First-principles data

Ba8RhAu4 (space group R-3m)
functional: DFT (r2SCAN)
slope of ln(magnetic moment) vs. ln(volume): -2.24
bulk modulus (K): 17.5 GPa

CuPt-ordered InAs0.5P0.5
functional: DFT (r2SCAN)
valence band edge slope dE_v/dT at 300 K with fixed lattice parameters: 0.15 meV/K
ZPR_v at fixed lattice constants: 20 meV
VB edge energy shift ΔEv at 300 K excluding lattice expansion: 54 meV

trigonal KGeIO6 (space group No. 149)
functional: hybrid DFT (HSE06)
theoretical minimum vertical gap between the valence and conduction bands: 4.84 eV

orthorhombic Ni13Pd4PtIn6N4(010) surface (space group No. 25), nonmagnetic calculation
functional: DFT (r2SCAN)
surface energy σ: 1.35 J m⁻²

cubic Ni3Ge(111) deposited on palmierite-type Sr3V2O8(0001)
functional: r²SCAN+rVV10
remark: this method failed a lab check: work of separation
W_sep: 0.63 J m⁻²

orthorhombic ordered Hf0.25Ti0.75N (space group No. 47)
functional: HISS
density of states N(E) averaged over approximately EF ± 0.2 eV: 0.284 states/eV per atom

beta-sodium gallate
functional: AMSET without the carriers' screening of phonons (r²SCAN's bands fitted to HSE06's, with spin-orbit coupling)
polar optical phonon (POP) fraction of intrinsic electron scattering at 600 K: 87 %
thermoelectric power factor (PF) anisotropy ratio, best/worst axis, with electron doping optimised for the best axis (AMSET, T = 600 K): 1.0
AMSET-calculated best-axis power factor (PF) at 600 K, maximized over electron concentration: 1.7 μW/(cm K²)
n-type electrical conductivity from AMSET at a carrier density of 10¹⁹ cm⁻³ and T = 600 K: 22 S/cm
AMSET-calculated mobility at 600 K for an electron concentration of 10¹⁹ cm⁻³: 14 cm²/Vs

orthorhombic ordered Hf4Al0.5Ga0.5GeB2 (space group No. 44)
functional: DFT (PBEsol)
heat of formation: -0.52 eV atom⁻¹